Calculated properties

## Ti3Co (Pnma)
r²SCAN results
cell volume (16 atoms): 246.2 Å³

## SrPbZrTiO6 (Pm)
PBE results
volume of the conventional unit cell (Z = 1): 139.3 Å³

## In6GaP4As3 (R3m)
r²SCAN results
unit cell volume (hexagonal axes): 1096 Å³
number of formula units Z: 3

## W2SSe3 (P-6m2)
PBE+D3(BJ) results
conventional cell volume: 230.1 Å³
number of atoms in the cell: 12